Calculated properties

According to r²SCAN, NaSi3BO8 [P-1, #2] has a frequency of the highest phonon mode of 1251 cm-1, a highest LO phonon frequency at Γ of 1251 cm-1, a ⟨ωph⟩ of 555 cm-1, a Debye temperature θD from the average phonon frequency of 1065 K, a max. phononic bandgap width of 31 cm-1 and a vibrational zero-point energy of 103.3 meV/atom.

According to r²SCAN, Ba5(BO3)3(CN) [C2221, #20] has a bulk modulus divided by modulus of rigidity of 2.97, a longitudinal sound velocity of 4.49 km s⁻¹, a vt of 2.17 km s⁻¹, an average sound velocity of 2.43 km s⁻¹, a ΘD of 286 K and a κph,min of 0.76 W/mK.

At the r²SCAN level, TiGeSb [P4/nmm] shows a vibrational free energy F_vib at T = 50 K of 32 meV/atom, a vibrational free energy F_vib at T = 100 K of 28 meV/atom, a vibrational free energy F_vib at T = 200 K of 11 meV/atom, a vibrational free energy F_vib at T = 298 K of -17 meV/atom, a vibrational free energy F_vib at T = 600 K of -147 meV/atom and a vibrational free energy F_vib at T = 1000 K of -379 meV/atom.

According to r2SCAN with spin–orbit coupling, conduction electrons in Ba2ZnTeO6 [R-3m, #166] has a maximum PF/τ at 300 K of 2.7 ×10¹⁰ W/(m K² s), a maximum PF/τ at 600 K of 7.6 ×10¹⁰ W/(m K² s) and a maximum PF/τ at 900 K of 13 ×10¹⁰ W/(m K² s).

At the r²SCAN level, BaAl4O7 [Pmn21, #31] (temp. 300 K) shows a wavenumber below which modes carry 50% of the heat in a polycrystal with 100 nm grains of 260 cm-1 and a wavenumber below which modes carry 90% of the heat in a polycrystal with 100 nm grains of 509 cm-1.

According to r²SCAN, MgHf4SnC2 [P-6m2, #187] has a volume per atom of 17.8 Å³ per atom.

At the r²SCAN level, BaAuIn [P-62m, #189] shows a number of electrons in occupied 5p states per Ba atom of 6.0, a barycentre of the filled part of the Ba 5p band referenced to the Fermi energy of -13.86 eV, a number of electrons in occupied 5d states per Au atom of 9.7, a barycentre of the filled part of the Au 5d band referenced to the Fermi energy of -4.57 eV, a number of electrons in occupied 5s states per In atom of 1.5 and a barycentre of the filled part of the In 5s band referenced to the Fermi energy of -5.03 eV.

According to HSE, LaCrO3 [Pnma, #62] has a high-frequency relative permittivity of 4.92, a refr. index of 2.22, a birefringence magnitude of 0.025, a sub-bandgap reflectance of 0.143 and an αel of 7.97 Å³ per formula unit.